Fe4Ti3Si (space group No. 229)
functional: r²SCAN
ΔEf: -0.33 eV per atom